DFT results

Sr3PN (Cm) / r²SCAN+D4 / unit cell volume (Z = 6) 816.9 Å³
Ba2Mo3O8 (C2/m) / PBEsol / cell volume (26 atoms) 396.4 Å³
HfMnRh4Zn2 (P4/mmm) / r2SCAN / unit cell volume (8 atoms) 114.6 Å³ / volume per atom 14.33 Å³
GeS (Cmcm) / LDA / unit cell volume 148.3 Å³ / number of formula units Z 4
Ti3Mo2Al (P4/mmm) / PET-OMat-S (machine-learned potential) / conventional cell volume (Z = 1) 96.76 Å³
Ag2CuSbS4 (I-42m) / HSE06 / unit cell volume (Z = 2) 364.5 Å³
Mn6Al2GaB6 (C2/m) / SevenNet-l3i5 (machine-learned potential) / unit cell volume (30 atoms) 274.9 Å³
MgWRh2 (P4/mmm) / r²SCAN+SOC / unit cell volume 59.09 Å³ / number of formula units Z 1
ordered Al0.25In0.75P0.75Sb0.25 (Pm) / r2SCAN / cell volume (8 atoms) 211.0 Å³
Ba3GeO5 (I4/mcm) / r²SCAN+rVV10 / unit cell volume 612.7 Å³ / number of atoms in the cell 36
YCo2B2C (I4/mmm) / PBEsol / cell volume 125.0 Å³ / number of atoms in the cell 12
Cd3Ge2MgO6 (P4mm) / LDA+U / cell volume V 161.9 Å³ / number of formula units Z 1
LaRu2P2 (I4/mmm) / r2SCAN / volume of the conventional unit cell (Z = 2) 177.7 Å³
Rh5CuAl6 (Cmmm) / HSE06 / conventional cell volume (Z = 2) 315.0 Å³
TaAu2Cu (P4/mmm) / r2SCAN / cell volume 63.66 Å³ / number of atoms in the cell 4
wurtzite BP / PET-OMat-S+D3(BJ) (machine-learned potential) / volume of the unit cell 45.78 Å³ / number of atoms in the cell 4
Ni2AuInSb (P3m1) / MACE-MPA-0 (machine-learned potential) / conventional cell volume (Z = 1) 87.34 Å³
V2WAl (P42/mmc) / LDA / volume of the conventional unit cell (Z = 2) 110.5 Å³
PdNiCu4 (P4/mmm) / r2SCAN / cell volume (Z = 1) 71.21 Å³
Li2Al7Si3As4 (I-4m2) / r2SCAN / cell volume (32 atoms) 665.6 Å³
hcp Nb / r2SCAN / volume of the unit cell 37.01 Å³ / number of atoms in the cell 2
Sr7Au3 (P63mc) / r²SCAN+rVV10 / unit cell volume (20 atoms) 753.4 Å³
potarite (PdHg) (P4/mmm) / LDA / cell volume 32.73 Å³ / number of formula units Z 1
Zr2FePt3 (R-3m) / MACE-MPA-0 (machine-learned potential) / unit-cell volume (hexagonal axes) 307.0 Å³ / number of formula units Z 3
Ti (P6/mmm) / r2SCAN / conventional cell volume 51.04 Å³ / number of atoms in the cell 3
AlGa3Se8 (P1) / HSE06+D3(BJ) / unit-cell volume 290.7 Å³ / number of formula units Z 1
Mn3O5 (Cmcm) / r²SCAN+U / cell volume V 354.9 Å³ / number of formula units Z 4
Ba3SrCa2S6 (Cm) / PBEsol / cell volume 662.3 Å³ / number of atoms in the cell 24
Y4GaN5 (R-3m) / PBEsol / unit-cell volume (hexagonal axes) 399.0 Å³ / number of formula units Z 3 / volume per atom 13.30 Å³
Zn6S5Se (C222) / AM05 / unit cell volume (Z = 2) 485.5 Å³
Ti3Al3C5 (P6_3/mmc) / r2SCAN / unit-cell volume (Z = 2) 234.1 Å³ / volume per atom 10.64 Å³
AlBN2 (P-4m2) / LDA / conventional cell volume 31.62 Å³ / number of atoms in the cell 4